Simulation summary

| crystal | space group | functional | result |
|---|---|---|---|
| Au5Fe | P-62m, no. 189 | r2SCAN meta-GGA | Fe-site Vzz -3.14 ×10²¹ V/m²; η of the EFG at Fe 0.00 |
| 3R-NbS2 | - | r2SCAN+rVV10 | Nb-site Vzz -7.92 ×10²¹ V/m²; η of the EFG at Nb 0.09; absolute value of the nuclear quadrupole coupling constant of niobium 61.3 MHz; highest-frequency Nb NQR line 10.2 MHz |
| Al2Pd3Y3 | P63/mcm, no. 193 | r2SCAN meta-GGA | Y-site Vzz 2.15 ×10²¹ V/m²; η of the EFG at Y 0.91; Pd-site Vzz 12.9 ×10²¹ V/m²; η of the EFG at Pd 0.06; absolute value of the nuclear quadrupole coupling constant of palladium 206 MHz; highest-frequency Pd NQR line 61.6 MHz |
| NaTlNpCl6 | P-31c | r2SCAN+U | Cl-site Vzz 5.12 ×10²¹ V/m²; η of the EFG at Cl 0.56; absolute value of the nuclear quadrupole coupling constant of chlorine 10.1 MHz; highest-frequency Cl NQR line 5.32 MHz |
| ReAg2RbBr8 | P-1, no. 2 | r2SCAN+rVV10 | Rb-site Vzz -3.32 ×10²¹ V/m²; η of the EFG at Rb 0.36; absolute value of the nuclear quadrupole coupling constant of rubidium 10.7 MHz; highest-frequency Rb NQR line 5.48 MHz; Ag-site Vzz -3.64 ×10²¹ V/m²; η of the EFG at Ag 0.06 |
| Sn2NiCa2 | C2/m, no. 12 | r2SCAN meta-GGA | Ni-site Vzz 2.01 ×10²¹ V/m²; η of the EFG at Ni 0.24; absolute value of the nuclear quadrupole coupling constant of nickel 7.87 MHz; highest-frequency Ni NQR line 3.98 MHz |
| InZnSr | C2/m, no. 12 | r2SCAN meta-GGA | Sr-site Vzz 2.16 ×10²¹ V/m²; η of the EFG at Sr 0.10; absolute value of the nuclear quadrupole coupling constant of strontium 15.9 MHz; highest-frequency Sr NQR line 2.65 MHz; Zn-site Vzz 3.46 ×10²¹ V/m²; η of the EFG at Zn 0.22 |
| SnIn5Zr6 | Immm, no. 71 | r2SCAN meta-GGA | Sn-site Vzz -16.6 ×10²¹ V/m²; η of the EFG at Sn 0.10 |